Computed values

We ran DFT-HSE06 on the O 1s core level of WO3 (Pbcn) and found that its binding energy from the valence band top is 526.76 eV.